Computed values

HSE run on Ga2SiTe (P-4m2) finished: theoretical lowest direct bandgap = 1.67 eV, ρ_calc = 4.73 g cm⁻³, ΔE vs. competing phases = 40 meV atom⁻¹
r²SCAN run on EuHf(PO4)2 (C2/m) finished: theoretical lowest direct bandgap = 0.77 eV, theoretical SOC-corrected band gap = 0.48 eV
HSE run on iron oxychloride (Pmmn) finished: theoretical lowest direct bandgap = 2.94 eV
r2SCAN+rVV10 run on C10H11BrN4 (P-1) finished: theoretical lowest direct bandgap = 3.65 eV
HSE run on NiO9P2Sb (Pnma) finished: theoretical lowest direct bandgap = 2.19 eV, theoretical SOC-corrected band gap = 2.19 eV
HSE run on Cr2GaO6Sc (R3) finished: theoretical lowest direct bandgap = 4.33 eV
r2SCAN+U run on potassium hexafluorotitanate (P-3m1) finished: theoretical lowest direct bandgap = 5.57 eV
HSE run on AgAsBa (P-6m2) finished: theoretical lowest direct bandgap = 1.03 eV, theoretical SOC-corrected band gap = 0.28 eV, theoretical smallest direct gap including spin–orbit coupling (SOC) = 0.99 eV
HSE run on CeK2MgSe4 (P2/m) finished: theoretical lowest direct bandgap = 2.12 eV, theoretical SOC-corrected band gap = 1.73 eV, theoretical smallest direct gap including spin–orbit coupling (SOC) = 1.99 eV
HSE run on C32H26O8 (P-1) finished: theoretical lowest direct bandgap = 2.53 eV, theoretical SOC-corrected band gap = 2.49 eV
HSE run on PtAu2F6 (P21/c) finished: theoretical lowest direct bandgap = 1.81 eV, theoretical SOC-corrected band gap = 1.52 eV, theoretical smallest direct gap including spin–orbit coupling (SOC) = 1.67 eV
HSEsol run on Ag3HgO4P (P2) finished: theoretical lowest direct bandgap = 0.75 eV, ρ_calc = 8.00 g cm⁻³, ΔE vs. competing phases = 56 meV atom⁻¹